With r²SCAN, we obtain for Ni<sub>2</sub>La<sub>2</sub>Ge<sub>3</sub> [Cmcm, no. 63] a states at the Fermi level per eV per atom of its element (La 5d) of 0.47, a states at the Fermi level per eV per atom of its element (La 4f) of 0.051, a states at the Fermi level per eV per atom of its element (Ni 3d) of 0.52, a states at the Fermi level per eV per atom of its element (Ge 4s) of 0.013 and a states at the Fermi level per eV per atom of its element (Ge 4p) of 0.23. With r²SCAN, we obtain for Zn<sub>5</sub>Ta<sub>3</sub>Ba [P-3m1, no. 164] an energy of formation of -0.13 eV/atom.